formula & space group & system & theory & remark & result \\
\hline
LaOs$_{2}$Si$_{2}$ & I4/mmm & - & DFT (LDA) & - & density of states within about 0.4 eV of the Fermi level 0.530 states/eV per atom \\
CuAl$_{7}$ & P1 & neutral Al vacancy (next to 10 Al and 2 Cu), 32-atom supercell & DFT-PBEsol & - & density of states within about 0.4 eV of the Fermi level 0.363 states/eV per atom \\
TaTiMn4B2 & C2/m & 2 + 2 superlattice & DFT-PBEsol & - & density of states within about 0.4 eV of the Fermi level 0.838 states/eV per atom; spin polarisation near the Fermi level 0.89 %; largest spin moment on one atom 0.361 μB \\
Ti$_{3}$Nb$_{2}$Al$_{2}$C$_{3}$ & R$\bar{3}$m & - & v2-sregTM & - & density of states within about 0.4 eV of the Fermi level 0.354 states/eV per atom \\
TiNbCo2Si2 & Cm & - & DFT-HSE06 & - & density of states within about 0.4 eV of the Fermi level 0.445 states/eV per atom; energy of mixing from NbCoSi and TiCoSi in the R-3m structure 2.186 meV/atom \\
SrPd$_{2}$SnAs & P4/nmm & neutral As vacancy, 30-atom supercell & DFT-PBEsol & doubtful: it relaxed to a cell whose proportions differ from the given one's by over 8% & density of states within about 0.4 eV of the Fermi level 0.489 states/eV per atom \\
Hf$_{7}$C$_{3}$ & R$\bar{3}$m & Ta incorporated on the Hf sublattice (site 4 of 4), substitution level 1/28 & MS0 & - & density of states within about 0.4 eV of the Fermi level 0.571 states/eV per atom \\
Co$_{2}$PtCu$_{4}$Al$_{3}$ & P3m1 & - & TM & - & density of states within about 0.4 eV of the Fermi level 0.618 states/eV per atom; spin polarisation near the Fermi level -35.90 %; largest spin moment on one atom 1.506 μB \\
Ti$_{2}$HfIn & Cmmm & - & optB86b-vdW & - & density of states within about 0.4 eV of the Fermi level 1.241 states/eV per atom \\
Sc$_{6}$HfZrCu$_{4}$ & I4/mmm & - & DFT (LDA) & - & density of states within about 0.4 eV of the Fermi level 1.048 states/eV per atom \\
CaLaFe$_{2}$C$_{2}$ & Imma & - & DFT-r2SCAN & - & density of states within about 0.4 eV of the Fermi level 0.833 states/eV per atom; highest zone-centre vibration of the computed cell 595.4 cm⁻¹; energy of mixing from CaFeC and LaFeC in the P4/nmm structure 14.30 meV/atom \\
V$_{13}$Cr$_{3}$ & Amm2 & neutral vanadium vacancy (site 5 of 7), 32-atom supercell & DFT-HSE06 & - & density of states within about 0.4 eV of the Fermi level 0.941 states/eV per atom \\